## FePd5Te [P4/mmm]
r2SCAN meta-GGA results
volume: 16.6 Å3/atom